First-principles data

Q: What does r2SCAN give for Mo2VNb5 in C2, no. 5?
A: The cell volume is 268.8 Å³ and the number of formula units Z is 2.

Task: estimate the r2SCAN result for Ni2NbTi in R3m, no. 160.
Answer: cell volume (hexagonal axes) 813.0 Å³ and number of atoms in the cell 60